compound; symmetry; theory; remark; result
SrMnSb2; P4/nmm; hybrid DFT (HSE06); not the ground state; net magnetic moment 4.76 μB/formula unit
Co2ZnGe2; Pmmn; DFT (r2SCAN); -; magnetic moment 0.00 μB per formula unit
DyGa2Sn14; F-43m; DFT (r2SCAN); 4f moments left out; magnetic moment per formula unit 0.00 μB
V3N; Cmc21; DFT (r2SCAN); the magnetic order is undecided; net magnetic moment 0.30 μB per formula unit
K4Ag3O4; C2/m; DFT (r2SCAN); -; total magnetic moment 0.00 μB per formula unit
Tl2BrF; I4/mcm; r²SCAN+rVV10; -; total magnetic moment 0.00 μB per formula unit
Ti15TeO32; P1; DFT (r2SCAN); -; net magnetic moment 0.00 μB/formula unit
ZrNbSi2; Pbam; DFT (r2SCAN); -; total spin moment 0.00 μB per formula unit
C12H24Cl2CuN4O18Sr2; P-1; r²SCAN+rVV10; -; magnetic moment per formula unit 1.00 μB
Li2ZnTiO4; I-42m; hybrid DFT (HSE06); -; magnetic moment 0.00 μB per formula unit
ZrSe2S; P21/m; DFT (r2SCAN); -; total magnetic moment 0.00 μB per formula unit
Zr3Be4Se; P-6m2; DFT (r2SCAN); -; magnetic moment 0.00 μB/formula unit